Calculated properties

Formula	Symmetry	Theory	Remark	Result
Zr$_8$Cu$_3$Ag	P4/mmm	r²SCAN	-	imaginary part of the interband dielectric function at 0.5 eV 53; imaginary part of the interband dielectric function at 0.75 eV 53; imaginary part of the interband dielectric function at 1 eV 36; imaginary part of the interband dielectric function at 1.25 eV 36; imaginary part of the interband dielectric function at 1.5 eV 30; imaginary part of the interband dielectric function at 2 eV 22
amorphous Ga61Si24In8Zn7 oxide	-	r²SCAN+rVV10	a learned potential made the glass	dens. 4.50 g/cm³